Calculated properties

Compound	Symmetry	Case	Method	Result
Cu2HfSe3	C2/m	(110) surface, 3.7 Å film	r2SCAN meta-GGA	surface ionization energy 5.61 eV
BaPtB2O6	#148	-	r2SCAN meta-GGA	strongest infrared line 1193 cm-1; strongest infrared line's intensity 7801 km/mol; total infrared intensity 9634 km/mol; highest polar longitudinal frequency 1335 cm-1